Calculated properties

## Hf₂MgZr₂ (No. 15)
r2SCAN results
states at the Fermi level per eV per atom of its element (Hf 5d): 1.02
states at the Fermi level per eV per atom of its element (Zr 4d): 0.98

## Cu2MgIn2S5 (Cm)
derived from AMSET without the carriers' screening of phonons (r2SCAN's bands fitted to HSE06's, with spin-orbit coupling), and from the phonons' Boltzmann equation (r2SCAN) results
peak figure of merit with electrons at 600 K for the lattice scaled from 300 K: 0.12

## N-wollastonite (NO₂SiY) (No. 15)
PBEsol, at the ground state's structure results
estimated depth of Ce³⁺'s 5d level below the conduction band: 0.59 eV

## Ba3Sn2 (P43212), at 300 K
r2SCAN results
cubic forces at classical thermal displacements percent of harmonic: 20
four phonon percent of heat carrying phonons scattering: 7
tunnelling percent of conductivity: 19

## (110) rutile CoF₂ surface
r2SCAN results
surface ionization energy: 5.9 eV

## amorphous Hf85Si10Ta5 oxide
r2SCAN+rVV10 results
remark: a learned potential made the glass; this method failed its lab check; its conductivities tend to be low
Allen-Feldman thermal conductivity at 300 K: 0.810 W/(m K)
thermal diffusivity at 300 K: 0.320 mm²/s

## 1L-MoSe₂ contacted by osmium(0001)
r2SCAN+rVV10 with HSE06 band edges results
remark: this method failed a lab check: a barrier's change between two contacts, against spectra
electron barrier: 0.84 eV
hole barrier: 0.965 eV

## Cd₂GeP₄Sn (No. 82), tin vacancy defect (Vac_{Sn})
r2SCAN with HSE06 band edges results
remark: further charges may be stable
emission width at 300 K (electron capture at charge +2): 0.38 eV

## C₅H₈NO₃PS (No. 14)
r2SCAN+D3(BJ) results
shortest distance from O to its first shell of neighbours: 1.002 Å
longest distance from O to its first shell of neighbours: 1.616 Å

## CaP (No. 189)
r2SCAN results
electronic permittivity: 7.27
ionic permittivity: 4.52
refractive index: 2.70
birefringence: 0.638
reflectance below the gap: 0.211
electronic polarisability: 7.78 Å³ per formula unit

## beta-B₄O₇Sn, tin-site indium (In_{Sn})
HSE06 results
transition level above valence band (+1/0): 1.36 eV
transition level below conduction band (+1/0): 3.44 eV
transition level above valence band (0/-1): 2.15 eV
transition level below conduction band (0/-1): 2.64 eV

## TiSeS4 (P2/m)
r2SCAN0 results
theoretical smallest direct gap: 1.689 eV
median energy of the optical transitions: 3.820 eV